Computed values

* V-Fe-Ni compound V$_6$FeNi (Pm$\bar{3}$): DFT-r2SCAN shear modulus G 108 GPa, elastic modulus 274 GPa, Poisson ratio 0.27, D$_{calc}$ 7.01 g/cm^3, inverse volume compressibility 199 GPa, A$_U$ 0.34
* LuNi (I41/amd): DFT-r2SCAN shear modulus G 31 GPa, elastic modulus 83 GPa
* magnesium scandium titanium sulfide Mg$_2$Sc$_3$TiS$_8$ (R$\bar{3}$m): DFT-r2SCAN shear modulus G 28.5 GPa, elastic modulus 76.1 GPa, Poisson ratio 0.34, D$_{calc}$ 2.73 g/cm^3, inverse volume compressibility 77.2 GPa, A$_U$ 0.79
* As$_2$Ba$_5$OSe (Cmc2$_1$): r²SCAN+rVV10 shear modulus G 16.5 GPa, elastic modulus 42.3 GPa, Poisson ratio 0.28, D$_{calc}$ 5.15 g/cm^3, inverse volume compressibility 30.9 GPa, A$_U$ 0.60
* MnO$_7$P$_2$Sr (P2$_1$/c): r²SCAN+U shear modulus G 37.2 GPa, elastic modulus 94.3 GPa, Poisson ratio 0.27, D$_{calc}$ 3.62 g/cm^3, inverse volume compressibility 66.2 GPa, A$_U$ 0.25
* zirconium platinum germanide ZrPtGe (F$\bar{4}$3m): DFT-r2SCAN shear modulus G 66.6 GPa, elastic modulus 175 GPa, Poisson ratio 0.31, D$_{calc}$ 10.2 g/cm^3, inverse volume compressibility 157 GPa, A$_U$ 0.27
* YMgCo2 (Pmma): DFT-PBEsol shear modulus G 41 GPa, elastic modulus 105 GPa
* cobalt manganese tin oxide Co$_3$Mn$_3$Sn$_2$O$_{16}$ (Cm): r²SCAN+U shear modulus G 73.1 GPa, elastic modulus 188 GPa, Poisson ratio 0.29, D$_{calc}$ 5.38 g/cm^3, inverse volume compressibility 146 GPa, A$_U$ 0.25
* iridium selenide Ir$_3$Se$_8$ (R$\bar{3}$): DFT-r2SCAN shear modulus G 62.9 GPa, elastic modulus 155 GPa, Poisson ratio 0.23, D$_{calc}$ 9.21 g/cm^3, inverse volume compressibility 96.4 GPa, A$_U$ 0.50
* Zr-Zn-Ga-Al compound Zr$_4$ZnGa$_{10}$Al (P4mm): r²SCAN+rVV10 shear modulus G 80 GPa, elastic modulus 193 GPa
* thallium copper tin oxide Tl$_4$Cu$_{11}$Sn$_3$O$_{18}$ (C2/m): r²SCAN+U+rVV10 shear modulus G 32 GPa, elastic modulus 81 GPa
* bismuth telluride BiTe$_2$ (C2/m): r²SCAN+rVV10 shear modulus G 10.6 GPa, elastic modulus 27.9 GPa, Poisson ratio 0.31, D$_{calc}$ 7.32 g/cm^3, inverse volume compressibility 20.9 GPa, A$_U$ 3.7